DFT results

Crystal & Space group & System & Functional & Result \\
\hline
La₂Nb₂O₅S₂ & No. 139 & neutral interstitial B atom (Bᵢ), 33-atom cell & r²SCAN+SOC & density of electronic states g(E) within roughly 0.4 eV on either side of the Fermi level 0.098 states/eV per atom \\
Ti3Nb3Al2C4 & P-3m1 & - & r²SCAN+SOC & density of electronic states g(E) within roughly 0.4 eV on either side of the Fermi level 0.299 states/eV per atom \\
melanothallite (Cu₂OCl₂) & - & S incorporated on the Cl sublattice (SCl), 25% S & r2SCAN & density of electronic states g(E) within roughly 0.4 eV on either side of the Fermi level 0.530 states/eV per atom \\
Mg₉Zr₃Zn₂Cu₂₂ & No. 157 & far pair & r2SCAN & density of electronic states g(E) within roughly 0.4 eV on either side of the Fermi level 0.391 states/eV per atom; pair interaction energy E_int (negative values indicate attraction) 0.002 eV \\
La₂AuSb₄ & No. 115 & neutral missing Au atom (VAu), 28-atom cell & rSCAN & density of electronic states g(E) within roughly 0.4 eV on either side of the Fermi level 0.442 states/eV per atom \\
Pd₂In₃ & No. 164 & Y incorporated on the Pd sublattice (YPd), 8.33% Y & vdW-DF3-opt2 & density of electronic states g(E) within roughly 0.4 eV on either side of the Fermi level 0.354 states/eV per atom \\
Ta₈Nb₅ & No. 2 & neutral missing Ta atom (VTa) (site 3 of 4), 26-atom cell & r2SCAN & density of electronic states g(E) within roughly 0.4 eV on either side of the Fermi level 1.283 states/eV per atom \\
NbSe₂ & No. 194 & -3% biaxial strain in the (0001) plane & GFN1-xTB (tight binding) & density of electronic states g(E) within roughly 0.4 eV on either side of the Fermi level 0.975 states/eV per atom; energy relative to the unstrained structure 10.42 meV atom⁻¹; ⟨σ∥⟩ (tension positive) -3.362 GPa \\
Hf₄CuP & No. 124 & - & LDA & density of electronic states g(E) within roughly 0.4 eV on either side of the Fermi level 0.840 states/eV per atom \\
TaWFe₄ & No. 164 & - & r2SCAN & density of electronic states g(E) within roughly 0.4 eV on either side of the Fermi level 0.817 states/eV per atom; spin polarization near the Fermi level 8.05 %; largest single-site spin moment (m_max) 2.660 Bohr magnetons \\
Nb₆WRh & No. 139 & neutral missing W atom (VW), 32-atom cell & HSE06 & density of electronic states g(E) within roughly 0.4 eV on either side of the Fermi level 0.654 states/eV per atom \\
MgSc₃S & No. 221 & Se incorporated on the S sublattice (SeS), 25% Se & LDA & density of electronic states g(E) within roughly 0.4 eV on either side of the Fermi level 0.922 states/eV per atom \\